crystal & symmetry & case & theory & remark & result \\
\hline
K2Li2PuO4 & C2/m & - & r2SCAN & - & me*[010] 13 mₑ; electron effective mass at 10° from the c axis 42 mₑ \\
Fe2Rh3Pt2 & Cmmm & - & r2SCAN & - & Fe 3d partial density of states at the Fermi level per eV per Fe atom 0.81; Rh 4d partial density of states at the Fermi level per eV per Rh atom 1.13; Pt 5d partial density of states at the Fermi level per eV per Pt atom 0.41 \\
Ti3MoN4 & P63/mmc & - & r2SCAN & - & formation energy per atom -1.53 eV/atom \\
C₄Hf₃U & Pm3̄m, no. 221 & - & r2SCAN & - & crystallographic density Dx 12.87 g/cc; ΔE vs. competing phases 63 meV/atom; E_coh 7.69 eV/atom; total DOS at the Fermi energy 0.65 per eV per atom \\
ordered Hf₀.₂₅Zr₀.₂₅Ti₀.₅Ge₂ & Pmm2, no. 25 & SL with (m, n) = (1, 1) & r2SCAN & - & mean interatomic distance between zirconium and its 10 nearest neighbouring atoms 2.886 Å \\
AuNiSb₁₀Sn₈ & Cmmm, no. 65 & - & HSE06 & doubtful: the cell and its end members may not have kept one structure & ΔE_mix vs. I4/mmm AuSn₄Sb₅ and I4/mmm NiSn₄Sb₅ 2.493 meV/atom \\
GeTe2 & I-42d & - & r²SCAN+rVV10 & - & S11 + S12 at 0 K 197.4 1/TPa; elastic compliance S13 at 0 K -126.2 1/TPa; elastic compliance S33 at 0 K 191.1 1/TPa \\
Se₆Tl₂Y₂Zr & C2/m, no. 12 & - & r²SCAN+rVV10 shifted to the HSE06 gap & - & static refractive index n(0) 2.73; high-frequency relative permittivity 7.46; 589 nm refractive index 3.15; zero-frequency electronic birefringence Δn(0) 0.068; Δn at 589 nm 0.257; direct optical absorption onset E_onset at 1 μm⁻¹ 2.22 eV \\
BaInGeH & P3m1 & - & SevenNet-0 (machine-learned potential) & without LO-TO splitting & highest-frequency Γ mode without LO–TO splitting 836 cm-1 \\
Sc₃Tc₁₆ZnZr₄ & P3m1, no. 156 & - & linear response in r²SCAN & - & electron-phonon coupling constant 1.26 \\
NiSi₀.₇₅Ge₀.₂₅ & Pnma, no. 62 & random substitutional alloy & r2SCAN & - & mean nearest-neighbor Ni–Si bond distance 2.34 Å; mean nearest-neighbor Ni–Ge bond distance 2.39 Å; average Si–Si nearest-neighbor distance 2.67 Å; mean nearest-neighbor Si–Ge bond distance 2.72 Å; average Ge–Ge nearest-neighbor distance 2.73 Å \\
ordered Mg₀.₂₅Hg₀.₅Cd₀.₂₅S & I4̄2m, no. 121 & - & r²SCAN and r²SCAN+rVV10 & - & static dielectric constant κ 13.2 \\
CuMn₂Pd₆ & P4₂/mnm, no. 136 & - & r²SCAN+rVV10 & - & volume per atom 14.3 Å3/atom \\
Y2Pd4GaGe3 & P-4m2 & - & r2SCAN & - & interband part of Im ε(ω) at a photon energy of 3 eV 7.3; interband part of Im ε(ω) at a photon energy of 5 eV 7.0 \\
AuCl₂K & R3̄m, no. 166 & - & r²SCAN+rVV10 & - & in-plane electron effective mass m*ab 1.1 mₑ; effective electron mass in the c direction 0.39 mₑ \\
Hg₃STe₂ & C2, no. 5 & - & PBEsol & - & direction-averaged hole mass mh (harmonic mean) 1.145 mₑ; ΔE_mix vs. P3221 HgTe and P3221 HgS 24.55 meV/atom \\